Computed values

Ni5SrSi3 [Cmcm] / DFT-r2SCAN / shear modulus: 70 GPa / Young's modulus: 181 GPa